compound	symmetry	functional	saturation magnetic polarisation J$_{s}$ [T]
Ce2 Li2 O2 Se1 Te1	P4mm	r²SCAN	0.15